Simulation summary

In2PSb (P-4m2) | DFT-r2SCAN | unit cell volume: 120.1 Å³ | number of formula units Z: 1
NiO₃₂Sn₃Zr₁₂ (I4̄2m, no. 121) | DFT-r2SCAN | unit cell volume: 1072 Å³ | number of formula units Z: 2
Au₄Cs₁₂Rb₃ (Im3̄m, no. 229) | DFT-r2SCAN | unit cell volume (38 atoms): 3148 Å³ | volume per atom: 82.85 Å³
N₅Nb₃Zr₂ (R3̄m, no. 166) | DFT-r2SCAN | unit cell volume (hexagonal axes, Z = 3): 337.0 Å³
pyrite FeS2 (Pa-3) | PBEsol, at 300 K with vibrations, on the crystal relaxed again in that | unit cell volume (12 atoms): 152.4 Å³
B₁₂CaSi (P4/mmm, no. 123) | SevenNet-l3i5 (machine-learned potential) | unit cell volume: 141.9 Å³ | number of formula units Z: 1 | volume per atom: 10.14 Å³
AgCs₂F₅ (P4/mmm, no. 123) | HSE12s | unit cell volume: 183.8 Å³ | number of atoms in the cell: 8
GaHfV (Imma, no. 74) | DFT-r2SCAN | unit cell volume: 196.8 Å³ | number of formula units Z: 4
K4IrO5 (I4) | DFT-r2SCAN | unit cell volume (20 atoms): 347.8 Å³
KLaFeTaO6 (F-43m) | DFT-PBEsol | unit cell volume (Z = 4): 493.7 Å³ | volume per atom: 12.34 Å³
AuLaO₃ (P2₁/c, no. 14) | DFT-r2SCAN | unit cell volume: 301.4 Å³ | number of atoms in the cell: 20 | volume per atom: 15.07 Å³
Au₂LiRb (P4/mmm, no. 123) | DFT-PBEsol | unit cell volume: 86.92 Å³ | number of formula units Z: 1
GaHSiSr (P3m1, no. 156) | DFT (LDA) | unit cell volume: 69.72 Å³ | number of atoms in the cell: 4
Na₂P₂Th (P3̄m1, no. 164) | r2SCAN+rVV10 | unit cell volume: 121.5 Å³ | number of formula units Z: 1 | volume per atom: 24.31 Å³
HgIn₂S₄ (Fd3̄m, no. 227) | r2SCAN+rVV10 | unit cell volume: 1292 Å³ | number of formula units Z: 8
zinc-blende GaP (F4̄3m, no. 216) | PET-MAD-S 1.6 (machine-learned potential) | unit cell volume (8 atoms): 161.7 Å³
Co₈PtRh₂ (C2/m, no. 12) | DFT-r2SCAN | unit cell volume: 264.7 Å³ | number of formula units Z: 2
C₂TaZr (R3̄m, no. 166) | PET-OMat-S (machine-learned potential) | unit cell volume (hexagonal axes, Z = 3): 144.5 Å³
As₅Ga₆Sb (Cm, no. 8) | PET-OMAD-S (machine-learned potential) | unit cell volume: 574.7 Å³ | number of atoms in the cell: 24
B₂HfO₆Zn (P3̄1c, no. 163) | DFT-PBE | unit cell volume: 205.6 Å³ | number of atoms in the cell: 20
Ga4SbAs3 (P-43m) | r2SCAN+rVV10 | unit cell volume: 191.8 Å³ | number of formula units Z: 1
Cd₅MgSe₆ (P3m1, no. 156) | DFT-PBEsol | unit cell volume: 333.7 Å³ | number of formula units Z: 1 | volume per atom: 27.81 Å³
Bi₂In₂Se₅ (P3̄m1, no. 164) | HSE06+D3(BJ) | unit cell volume: 231.2 Å³ | number of atoms in the cell: 9 | volume per atom: 25.69 Å³
Ga₃RhTi₄ (P4/mmm, no. 123) | DFT-r2SCAN | unit cell volume (Z = 1): 123.6 Å³